r2SCAN meta-GGA run on Sr2Cu2CmRuO9 in P3m1 finished: energy of formation = -1.9 eV/atom